DFT results

Crystal & Space group & System & Functional & Remark & Result \\
\hline
BaAgCsBr4 & P21/m & - & r2SCAN+rVV10 & - & hole effective mass along the b axis 0.57 m₀; effective hole mass along a direction tilted 2° from the normal to the b–c plane 12 m₀; hole effective mass at 2° from the c axis 23 m₀ \\
MoSe2 monolayer/Nb(100) & - & - & r2SCAN+rVV10 & the sheet didn't stay whole & unrelaxed work of separation W_sep 3.702 J/m^2; vertical separation d_z at the interface 1.992 Å; work function Φ of the contact 3.636 eV; vacuum-level shift ΔE_vac upon sheet adsorption 1.076 eV \\
InZn2Pd & P63/mmc & - & r2SCAN & - & C11 154 GPa; C12 127 GPa; C13 46.6 GPa; C33 174 GPa; C44 18.1 GPa \\
UAgI6 & P-31m & - & r2SCAN+rVV10 & - & largest local spin moment inside an integration sphere 1.45 Bohr magnetons \\
MoTbO4Cl & C2/m & at a temperature of 300 K & r2SCAN & - & κ_lat 2.0 W m-1 K-1; lattice thermal conductivity κ_pure of isotopically pure material 2.0 W m-1 K-1; lattice thermal conductivity at a grain size of 100 nm 1.7 W m-1 K-1; phonon thermal diffusivity D_ph 1.1 mm²/s; constant-volume heat capacity 1.88 MJ/(m³ K); anharmonic phonon line width in % of frequency (heat-capacity-weighted average) 4.3 \\
RuW & Pm-3m & in the unit cell of TiRu & v2-sregTM & doubtful & largest single-site spin moment (m_max) 0.551 Bohr magnetons \\
Al2Cu15Ca2 & R-3m & - & r2SCAN & - & formation energy -0.1 eV/atom \\
SrNi2ZnF8 & Cmmm & O substituting for F (next to 2 Ni and 1 Zn), 1 in 32 & r2SCAN & - & substitution energy 2.8 eV \\
SmSbS3 & P21/c & - & r2SCAN & - & average volume per atom 24 A^3/atom \\
Al7AgCa2 & P4mm & - & MS-PBEl & - & average DOS within approximately ±0.4 eV of the Fermi level 0.238 states/eV per atom \\
Li7NaO4 & Imm2 & - & r2SCAN & - & CBM effective mass 0.54 m₀ \\
Y2Ru2Ga & Immm & - & vdW-DF3-opt1 & - & average volume per atom 20 A^3/atom \\